First-principles data

Q: What does DFT-r2SCAN give for Bi3Tl in contact with a-HfO2 (remark: a learned potential made the glass)?
A: The electrode work function (WF) after interface cleavage is 3.684 eV and the W_sep (unrelaxed) is 0.329 J/m².

Task: estimate the DFT-r2SCAN result for crystalline Ta3TiN4 in contact with a-HfO2 (remark: a learned potential made the glass).
Answer: electrode work function (WF) after interface cleavage 5.107 eV and W_sep (unrelaxed) 1.025 J/m²

Q: What does DFT-r2SCAN give for crystalline TiN in contact with a-HfSiO4, interfacial oxygen 7 nm⁻² (remark: a learned potential made the glass)?
A: The electrode work function (WF) after interface cleavage is 5.445 eV.

Q: What does DFT-r2SCAN give for crystalline IrTa in contact with a-HfO2, interfacial oxygen 4.5 nm⁻² (remark: a learned potential made the glass)?
A: The electrode work function (WF) after interface cleavage is 5.426 eV and the W_sep (unrelaxed) is 4.016 J/m².

Task: estimate the DFT-r2SCAN result for largely disordered CaRe in contact with a-HfO2, interfacial oxygen 7 nm⁻² (remark: a learned potential made the glass).
Answer: electrode work function (WF) after interface cleavage 2.929 eV

Q: What does DFT-r2SCAN give for largely disordered Ba on amorphous ZrO2 with 7 O/nm² between them (remark: a learned potential made the glass)?
A: The electrode work function (WF) after interface cleavage is 2.624 eV.

Q: What does DFT-r2SCAN give for Ag3Ir in contact with a-HfO2 (remark: a learned potential made the glass)?
A: The electrode work function (WF) after interface cleavage is 4.177 eV and the W_sep (unrelaxed) is 0.621 J/m².

Q: What does DFT-r2SCAN give for crystalline Mo3WN4 on amorphous Al2O3 with 2 O/nm² between them (remark: a learned potential made the glass)?
A: The electrode work function (WF) after interface cleavage is 4.823 eV and the W_sep (unrelaxed) is 2.768 J/m².

Task: estimate the DFT-r2SCAN result for La3Sb in contact with a-ZrO2 (remark: a learned potential made the glass).
Answer: electrode work function (WF) after interface cleavage 2.68 eV

Q: What does DFT-r2SCAN give for Mg3Au in contact with a-Al2O3 (remark: a learned potential made the glass)?
A: The electrode work function (WF) after interface cleavage is 3.46 eV.

Q: What does DFT-r2SCAN give for Zn3Tl in contact with a-ZrO2 (remark: a learned potential made the glass)?
A: The electrode work function (WF) after interface cleavage is 3.909 eV and the W_sep (unrelaxed) is 0.492 J/m².

Q: What does DFT-r2SCAN give for crystalline Nb3Ti in contact with a-ZrO2, interfacial oxygen 7 nm⁻² (remark: a learned potential made the glass)?
A: The electrode work function (WF) after interface cleavage is 4.700 eV and the W_sep (unrelaxed) is 2.697 J/m².

Task: estimate the DFT-r2SCAN result for crystalline TaTiN2 on amorphous Al2O3 with 4.5 O/nm² between them (remark: a learned potential made the glass).
Answer: electrode work function (WF) after interface cleavage 5.983 eV

Task: estimate the DFT-r2SCAN result for crystalline Ta3TiN4 in contact with a-Al2O3 (remark: a learned potential made the glass).
Answer: electrode work function (WF) after interface cleavage 4.987 eV and W_sep (unrelaxed) 0.972 J/m²

Task: estimate the DFT-r2SCAN result for crystalline Nb in contact with a-HfSiO4, interfacial oxygen 7 nm⁻² (remark: a learned potential made the glass).
Answer: electrode work function (WF) after interface cleavage 4.609 eV and W_sep (unrelaxed) 1.247 J/m²

Q: What does DFT-r2SCAN give for BaCd in contact with a-Al2O3 (remark: a learned potential made the glass)?
A: The electrode work function (WF) after interface cleavage is 2.27 eV and the W_sep (unrelaxed) is 2.10 J/m².

Task: estimate the DFT-r2SCAN result for MnSi in contact with a-Al2O3 (remark: a learned potential made the glass).
Answer: electrode work function (WF) after interface cleavage 4.62 eV and W_sep (unrelaxed) 0.747 J/m²

Q: What does DFT-r2SCAN give for Ta3Y in contact with a-HfO2 (remark: a learned potential made the glass)?
A: The electrode work function (WF) after interface cleavage is 2.938 eV and the W_sep (unrelaxed) is 3.251 J/m².

Q: What does DFT-r2SCAN give for largely disordered BePt in contact with a-ZrO2, interfacial oxygen 2 nm⁻² (remark: a learned potential made the glass)?
A: The electrode work function (WF) after interface cleavage is 5.262 eV and the W_sep (unrelaxed) is 4.194 J/m².

Task: estimate the DFT-r2SCAN result for PdW in contact with a-ZrO2 (remark: a learned potential made the glass).
Answer: electrode work function (WF) after interface cleavage 4.417 eV and W_sep (unrelaxed) 1.726 J/m²